Calculations on Li2MgPb in Fm-3m with GGA-PBEsol yield a compression modulus of 32 GPa.
Calculations on KYS2 in R-3m (-0.75% isotropic strain within the (0001) plane) with PW91 yield a strain energy per atom of 1.012 meV/atom and an average of the two in-plane principal stresses (tension taken as positive) of -0.777 GPa.
Calculations on Ta2ReB2 in P4/mbm with GGA-PBE yield a density ρ of 15.70 g/cm3, an energy relative to the most stable decomposition products of -40 meV/atom, an atomisation energy per atom of 8.02 eV/atom and a density of states at the Fermi level of 0.33 per eV per atom.
With r²SCAN, we obtain for YPt5P in P4/mmm a net spin moment of 0.00 μB per atom.
Calculations on honeycomb layered Na3Co2SbO6 (double counting: following, kelvin: 1200) with PBEsol+DMFT at 1200 K, paramagnetic yield a band gap of the paramagnetic state from DMFT of 3.0 eV, a maximum persistent local moment μ_loc (one Cartesian component, paramagnetic DMFT) of 2.9 μB and a largest equal-time local moment along one axis in DMFT of 2.91 μB.
With r²SCAN, we obtain for Mg4AuHg in Pmc21 a density ρ of 6.91 g/cm3, an energy relative to the most stable decomposition products of 3 meV/atom, an atomisation energy per atom of 2.16 eV/atom and a density of states at the Fermi level of 0.26 per eV per atom.
With r²SCAN with independent particles and r²SCAN's gap, at 589 nm, we obtain for Li2MgGeS4 in I-4 (gap: own, wavelength: 589, thickness: 500) a real part of the refractive index at 589 nm (provided the direct gap exceeds the photon energy) of 2.23 and a birefringence Δn at 589 nm for a photon energy below the direct gap of 0.026.
With r²SCAN+U, we obtain for CuFeF6 in R-3 a maximum local magnetic moment of 4.01 μB, a magnetic polarization J of 0.37 T and an energy by which FM order is favored over the best competing order of -196 meV per magnetic atom.
With HSE06@PBE, we obtain for Li2CN2 in I4/mmm (+3.6% shear strain between [100] and [001]) a calculated direct gap Eg,dir of 4.846 eV.
Calculations on Er3Cu4Sn4 in Immm with GGA-PBE yield a formation energy of -0.48 eV/atom.
Calculations on AlSbTe in Pnma with r²SCAN yield a density ρ of 4.76 g/cm3, an energy relative to the most stable decomposition products of 35 meV/atom and an atomisation energy per atom of 3.14 eV/atom.
Calculations on rock-salt TaC in Fm-3m (+1.6% biaxial strain in the (001) plane) with DFT-LDA yield a calculated band gap of 0.00 eV.
Calculations on a 2D slab of Sb8Te3S9 with PBE+D3 yield an electron band mass of 0.20 m_e.
With r²SCAN+rVV10, we obtain for NaYSi2O4(OH)4 in P21 a volume of 9.4 Å³/atom.
Calculations on YCuOSe in P4/nmm with r²SCAN+rVV10 yield a density ρ of 6.37 g/cm3, an energy relative to the most stable decomposition products of 8 meV/atom and an atomisation energy per atom of 5.72 eV/atom.
With r²SCAN, we obtain for Rb2Mn3S4 in Ibam a maximum local magnetic moment of 4.10 μB, a magnetic polarization J of 0.00 T and an energy by which FM order is favored over the best competing order of -298 meV per magnetic atom.